Calculated properties

formula & space group & system & theory & magnetic moment [μB per atom] \\
\hline
CsHg$_2$VCl$_8$ & P$\bar{1}$, no. 2 & - & r2SCAN+rVV10 & 0.00 \\
V12WSn3 & Pmmm & - & r²SCAN & 0.00 \\
CoPtCu5 & Cm & +2% biaxial strain in the (001) plane & DFT-LDA & 0.23 \\
Ca2ScTaO6 & P21/m & - & r²SCAN & 0.00 \\